Calculated properties

| Formula | Symmetry | Theory | Result |
|---|---|---|---|
| LiUAsO | P4/nmm, tetragonal | r2SCAN | U-projected spin moment magnitude from a calculation with spin-orbit coupling 1.62 μ_B; net spin moment with SOC 1.86 μB per formula unit |
| Cs₃Ac₂NpSe₆ | C2/m, monoclinic | r2SCAN+rVV10 | Np-projected spin moment magnitude from a calculation with spin-orbit coupling 3.63 μ_B |
| NaCa₂OsO₆ | P2₁/c, monoclinic | r2SCAN | Os-projected spin moment magnitude from a calculation with spin-orbit coupling 0.39 μ_B; net spin moment with SOC 0.93 μB per formula unit |
| Rb₂VTe₃ | P1̄, triclinic | r2SCAN+rVV10 | V-projected spin moment magnitude from a calculation with spin-orbit coupling 0.90 μ_B |
| TlAgMnCl₄ | P2₁/m, monoclinic | r2SCAN+U+rVV10 | Mn-projected spin moment magnitude from a calculation with spin-orbit coupling 4.30 μ_B |
| HfZr₂Co | Cmcm, orthorhombic | r2SCAN | Co-projected spin moment magnitude from a calculation with spin-orbit coupling 0.88 μ_B |
| TlZnCrCl6 | P312 | r2SCAN+U+rVV10 | Cr-projected spin moment magnitude from a calculation with spin-orbit coupling 2.74 μ_B |
| NaLiPuBr₆ | P3̄1c, trigonal | r2SCAN+U | Pu-projected spin moment magnitude from a calculation with spin-orbit coupling 3.83 μ_B; net spin moment with SOC 3.87 μB per formula unit |
| Sr₃Co₄Sn₄ | I4̄3m, cubic | r2SCAN | Co-projected spin moment magnitude from a calculation with spin-orbit coupling 1.67 μ_B; net spin moment with SOC 3.17 μB per formula unit |
| Tl₃Ac₂PuS₆ | C2/m, monoclinic | r2SCAN+rVV10 | Pu-projected spin moment magnitude from a calculation with spin-orbit coupling 4.55 μ_B |
| Cs₂Sc₂NpS₆ | C2/m, monoclinic | r2SCAN+rVV10 | Np-projected spin moment magnitude from a calculation with spin-orbit coupling 2.76 μ_B |
| La₂PuO₆ | Immm, orthorhombic | r2SCAN+U | Pu-projected spin moment magnitude from a calculation with spin-orbit coupling 2.10 μ_B; net spin moment with SOC 1.92 μB per formula unit |
| RhPd₃Pt₂ | P4/mmm, tetragonal | r2SCAN | Rh-projected spin moment magnitude from a calculation with spin-orbit coupling 1.18 μ_B; Pt-projected spin moment magnitude from a calculation with spin-orbit coupling 0.17 μ_B; net spin moment with SOC 2.42 μB per formula unit |
| Na₃Mn₂UTe₆ | C2/m, monoclinic | r2SCAN+rVV10 | Mn-projected spin moment magnitude from a calculation with spin-orbit coupling 4.45 μ_B; U-projected spin moment magnitude from a calculation with spin-orbit coupling 1.73 μ_B; net spin moment with SOC 10.97 μB per formula unit |
| manganese uranate | Imma, orthorhombic | r2SCAN+U | Mn-projected spin moment magnitude from a calculation with spin-orbit coupling 4.12 μ_B; U-projected spin moment magnitude from a calculation with spin-orbit coupling 0.18 μ_B; net spin moment with SOC 4.99 μB per formula unit |
| CdPaPuO6 | P42nm | r2SCAN | Pu-projected spin moment magnitude from a calculation with spin-orbit coupling 2.55 μ_B |
| PuOsB₄ | Cmmm, orthorhombic | r2SCAN | Pu-projected spin moment magnitude from a calculation with spin-orbit coupling 4.04 μ_B |
| BiTiS3 | Pnma | r2SCAN+rVV10 | Ti-projected spin moment magnitude from a calculation with spin-orbit coupling 0.66 μ_B; net spin moment with SOC 0.92 μB per formula unit |
| Rb₃LiPu₂S₆ | C2/m, monoclinic | r2SCAN+rVV10 | Pu-projected spin moment magnitude from a calculation with spin-orbit coupling 3.83 μ_B; net spin moment with SOC 7.72 μB per formula unit |